formula	space group	functional	remark	me* [m_0]	experimental value
C₁₆H₁₆N₂S₄	P1̄, #2	r2SCAN+D3(BJ)	doubtful	4.13	-
FeLa₂O₆Rh	R3̄, #148	HSEsol	doubtful	0.76	-
YNaOS	R-3m	HSE06	-	0.42	-
CdCsGeRb	Amm2, #38	r2SCAN	-	0.39	-
As₂Ga₃In₃P₄	Pmm2, #25	HSE06	-	0.08	-
LaYO3	C2/m	LDA	doubtful	1.09	-
GeMgNa₂S₄	I4̄2m, #121	HSE06	-	0.56	-
Ag₂AuCl₆Na₃	C2/m, #12	PBEsol	-	0.55	-
Ba₃O₉Sn₂Ti	P3̄m1, #164	PBEsol	-	0.35	-
AgAuF7	Pnma	r2SCAN	-	3.30	-
Sc2In3AlN6	P3m1	AK13	-	0.63	-
C9H11Br2NO2	P-1	r2SCAN+rVV10	-	2.30	-
BrCdIO₂Pb₂	Cm, #8	r2SCAN+rVV10	-	0.48	-
O₈P₂PbTc	C2/m, #12	r2SCAN	-	6.90	-
I₃InV	Cmcm, #63	r2SCAN+rVV10	-	1.63	-
Al₂GaIn₂P₃Sb₂	Cm, #8	PBEsol	-	0.08	-
As₂Ba₃La₃PSe₃	Cm, #8	r2SCAN	doubtful	0.37	-
Ca₃NiO₆Ti	R3̄c, #167	r2SCAN+U	-	14.00	-
CdCuS₂Tl	P2/c, #13	PBEsol	doubtful	0.39	-
Ba₂MnO₆Sn	Fm3̄m, #225	r2SCAN+U	-	0.45	-
Br₂ClTl	Pnna, #52	r2SCAN+rVV10	-	0.60	-
C₁₂H₂₀MgN₂	P1̄, #2	r2SCAN+rVV10	-	7.80	-
orthorhombic BaO₃Ti	-	WC	-	0.67	BaO3Ti (phase not stated): electron mass = 10 m_e (smallest effective mass, slightly oxygen-deficient)
C₄H₆O₆Zn	P2₁/c, #14	r2SCAN+rVV10	-	2.80	-